Calculated properties

Within DFT-r2SCAN, monoclinic Sn2In8Zn in #12 is found to have a cohesive energy of 2.40 eV/atom, a states at Fermi level of 0.39 per eV per atom, an unenhanced Sommerfeld coefficient of 10.1 mJ/(mol K²), a density of 7.16 g/cm³ and a formation energy with spin-orbit coupling of 0.072 eV/atom. Within DFT-r2SCAN, Ra2PbSbO6 in Fm-3m is found to have a cohesive energy of 4.64 eV/atom, a states at Fermi level of 0.11 per eV per atom, an unenhanced Sommerfeld coefficient of 2.5 mJ/(mol K²), a density of 9.10 g/cm³ and a formation energy with spin-orbit coupling of -2.074 eV/atom. La3Sn in Pm-3m was studied in DFT-r2SCAN, where its cohesive energy equals 4.32 eV/atom, its states at Fermi level equals 1.25 per eV per atom, its unenhanced Sommerfeld coefficient equals 11.76 mJ/(mol K²), its density equals 6.92 g/cm³ and its formation energy with spin-orbit coupling equals -0.555 eV/atom. monoclinic SnIn8Mg2 in #12 was studied in DFT-r2SCAN, where its cohesive energy equals 2.37 eV/atom, its states at Fermi level equals 0.43 per eV per atom, its unenhanced Sommerfeld coefficient equals 11.1 mJ/(mol K²), its density equals 6.25 g/cm³ and its formation energy with spin-orbit coupling equals -0.020 eV/atom. Within DFT-r2SCAN, tetragonal Mn3GeC in #140 is found to have a cohesive energy of 4.35 eV/atom, a states at Fermi level of 0.31 per eV per atom, an unenhanced Sommerfeld coefficient of 3.65 mJ/(mol K²) and a density of 7.12 g/cm³. trigonal Pt3HfMg2 in #164 was studied in DFT-r2SCAN, where its cohesive energy equals 5.47 eV/atom, its states at Fermi level equals 0.43 per eV per atom, its unenhanced Sommerfeld coefficient equals 6.12 mJ/(mol K²), its density equals 13.51 g/cm³ and its formation energy with spin-orbit coupling equals -0.967 eV/atom. Within DFT-r2SCAN, cubic ordered In0.75Ga0.25 in #225 is found to have a cohesive energy of 2.42 eV/atom, a states at Fermi level of 0.46 per eV per atom, an unenhanced Sommerfeld coefficient of 1.08 mJ/(mol K²) and a density of 7.00 g/cm³. Within DFT-r2SCAN, ZrTiMn4 in R3m is found to have a cohesive energy of 4.00 eV/atom, a states at Fermi level of 0.69 per eV per atom, an unenhanced Sommerfeld coefficient of 9.72 mJ/(mol K²) and a density of 6.43 g/cm³. tetragonal Ga2In9Mg in #123 was studied in DFT-r2SCAN, where its cohesive energy equals 2.40 eV/atom, its states at Fermi level equals 0.37 per eV per atom, its unenhanced Sommerfeld coefficient equals 10.4 mJ/(mol K²) and its density equals 6.82 g/cm³. orthorhombic Rh5RuCr6 in #71 was studied in DFT-r2SCAN, where its cohesive energy equals 4.63 eV/atom, its states at Fermi level equals 1.05 per eV per atom, its unenhanced Sommerfeld coefficient equals 29.8 mJ/(mol K²) and its density equals 9.46 g/cm³. B1 ytterbium telluride (YbTe) was studied in r²SCAN+rVV10, where its cohesive energy equals 4.21 eV/atom, its states at Fermi level equals 0.44 per eV per atom, its unenhanced Sommerfeld coefficient equals 2.06 mJ/(mol K²), its density equals 8.27 g/cm³ and its formation energy with spin-orbit coupling equals -1.801 eV/atom. Within DFT-r2SCAN, tetragonal Al3Rh2V in #123 is found to have a cohesive energy of 5.23 eV/atom, a states at Fermi level of 0.50 per eV per atom, an unenhanced Sommerfeld coefficient of 7.08 mJ/(mol K²) and a density of 6.82 g/cm³. orthorhombic Rh3Ba2 in #64 was studied in DFT-r2SCAN, where its cohesive energy equals 4.28 eV/atom, its states at Fermi level equals 0.58 per eV per atom, its unenhanced Sommerfeld coefficient equals 6.85 mJ/(mol K²) and its density equals 7.94 g/cm³. Within DFT-r2SCAN, Ca2Co17 in R-3m is found to have a cohesive energy of 4.40 eV/atom, a states at Fermi level of 0.71 per eV per atom, an unenhanced Sommerfeld coefficient of 31.5 mJ/(mol K²) and a density of 7.45 g/cm³. rhombohedral Sb2Po2Se in #166 was studied in r²SCAN+rVV10, where its cohesive energy equals 2.77 eV/atom, its states at Fermi level equals 0.001 per eV per atom, its unenhanced Sommerfeld coefficient equals 0.015 mJ/(mol K²), its density equals 7.64 g/cm³ and its formation energy with spin-orbit coupling equals -0.098 eV/atom. monoclinic TiULi2S4 in #10 was studied in DFT-r2SCAN, where its cohesive energy equals 4.81 eV/atom, its states at Fermi level equals 0.07 per eV per atom, its unenhanced Sommerfeld coefficient equals 1.20 mJ/(mol K²), its density equals 4.71 g/cm³ and its formation energy with spin-orbit coupling equals -1.664 eV/atom. Within DFT-r2SCAN, rhombohedral Zn2Rh7Ba3 in #166 is found to have a cohesive energy of 4.19 eV/atom, a states at Fermi level of 0.81 per eV per atom, an unenhanced Sommerfeld coefficient of 22.8 mJ/(mol K²) and a density of 9.18 g/cm³. Sr3Ce2UAs6 in C2/m was studied in r²SCAN+rVV10, where its cohesive energy equals 4.69 eV/atom, its states at Fermi level equals 0.90 per eV per atom, its unenhanced Sommerfeld coefficient equals 25.6 mJ/(mol K²), its density equals 6.01 g/cm³ and its formation energy with spin-orbit coupling equals -1.463 eV/atom. Within DFT-r2SCAN, monoclinic ordered VGa0.75Al0.25 in #6 is found to have a cohesive energy of 4.12 eV/atom, a states at Fermi level of 0.34 per eV per atom, an unenhanced Sommerfeld coefficient of 1.62 mJ/(mol K²) and a density of 6.30 g/cm³. Within DFT-r2SCAN, tetragonal In4Cu in #123 is found to have a cohesive energy of 2.72 eV/atom, a states at Fermi level of 0.38 per eV per atom, an unenhanced Sommerfeld coefficient of 4.50 mJ/(mol K²) and a density of 7.28 g/cm³. K2Ce2PuS6 in C2/m was studied in r²SCAN+rVV10, where its cohesive energy equals 5.01 eV/atom, its states at Fermi level equals 1.12 per eV per atom, its unenhanced Sommerfeld coefficient equals 29.0 mJ/(mol K²), its density equals 4.09 g/cm³ and its formation energy with spin-orbit coupling equals -2.037 eV/atom.